Computed values

Within DFT-r2SCAN, TaNbW [Cmcm] is found to have a mean Bader charge (Ta) of 0.29 e, a mean Bader charge (Nb) of 0.49 e and a mean Bader charge (W) of -0.78 e.
Within DFT-r2SCAN, TiTe [P63/mmc] is found to have a states at the Fermi level per eV per atom of its element (Ti 3d) of 0.84, a states at the Fermi level per eV per atom of its element (Te 5s) of 0.004 and a states at the Fermi level per eV per atom of its element (Te 5p) of 0.084.
Within r2SCAN+rVV10, Cs₂U₂S₅ [Cmce] is found to have a calculated band gap of 0.7 eV.
Within r2SCAN+rVV10, P21/c ZrO2(110) on P212121 BaSiO3(001) is found to have a work of separation of 1.25 J/m², a shortest distance across of 2.20 Å and an interface dipole of 1.78 eV.
SbBr₃Cl₄ [C2/m] was studied in G0W0 from r2SCAN (with r2SCAN's spin-orbit coupling added), where its calculated least direct gap by G0W0 with spin-orbit coupling equals 3.06 eV and its calculated excess of the least direct gap over the band gap by G0W0 with spin-orbit coupling equals 0.11 eV.
Within r2SCAN+rVV10, SrSbS₃ [C2/m] is found to have a distance to the next valence band of 0.82 eV.
CsScS₂ [R3̄m] was studied in DFT (LDA), where its formation energy equals -1.9 eV/atom.
Within r2SCAN+rVV10, C₁₀H₈Cl₂O₃ [Cc] is found to have a nearest neighbours (H–O) of 1.00 Å, a nearest neighbours (C–H) of 1.08 Å, a nearest neighbours (C–O) of 1.24 Å, a nearest neighbours (C–C) of 1.37 Å and a nearest neighbours (C–Cl) of 1.73 Å.
Gd(SH)S [P2₁/m] was studied in DFT-r2SCAN, where its volume equals 20 Å³/atom.
Within r2SCAN+U+rVV10 shifted to the HSE06 gap, CsLiMoBr6 [C2] is found to have a refractive index at long wavelengths of 1.97, an electronic permittivity of 3.90, a refractive index at 589 nm of 2.02, a birefringence at long wavelengths of 0.140, a birefringence at 589 nm of 0.296 and an onset of direct absorption at 1 per μm of 1.42 eV.
AuZn₈Ga₂ [C2/m] was studied in DFT-r2SCAN, where its nearest neighbours (Zn–Zn) equals 2.47 Å, its nearest neighbours (Au–Zn) equals 2.58 Å and its nearest neighbours (Zn–Ga) equals 2.60 Å.
Within DFT-r2SCAN, Sb-121 Mossbauer data on Ag₂SbAsS₄ [Imma] is found to have an isomer shift against InSb (Sb) of -8.31 mm/s, a quadrupole coupling (Sb) of 0.45 mm/s, a field gradient Vzz (Sb) of -1.02 ×10²¹ V/m² and a field gradient's asymmetry (Sb) of 0.21.
Within HSE06 with spin–orbit coupling, an In₀.₁₈₇₅Ga₀.₈₁₂₅As₀.₁₈₇₅Sb₀.₈₁₂₅/InAs heterostructure, pseudomorphic on GaSb(001) is found to have an electron barrier from the first layer into the second of -0.589 eV, a hole barrier from the first layer into the second of 0.508 eV, a calculated first layer's gap of 0.344 eV and a calculated second layer's gap of 0.263 eV.
Within r2SCAN+rVV10 with HSE06 band edges, an Al-on-Cu antisite defect (Al_Cu) in AgCuAl₂Te₄ [I4̄2m] is found to have a zero phonon line (electron capture at charge +1) of 0.77 eV, a relaxation energy (electron capture at charge +1) of 0.29 eV, a mean phonon energy (electron capture at charge +1) of 21 meV, a lower bound on the Huang Rhys factor (electron capture at charge +1) of 13.4, a classical barrier to nonradiative capture (electron capture at charge +1) of 0.21 eV and an emission peak if radiative (electron capture at charge +1) of 0.49 eV.
TaPt₂Ni [I4/mmm] was studied in EAM (force field) (remark: doubtful: it relaxed to a cell whose proportions differ from the given one's by over 8%), where its shear modulus (Hill average) equals 49.92 GPa, its Young's modulus (Hill average) equals 138.9 GPa, its elastic constant C11 equals 256.8 GPa, its elastic constant C12 equals 226.4 GPa, its elastic constant C13 equals 187.3 GPa and its elastic constant C33 equals 227.5 GPa.
Within DFT-PBEsol, the (0 1 0) surface plane of BaGaTaO₅ [C2/c] (9.4 Å film) is found to have a surface electron affinity of 4.0 eV.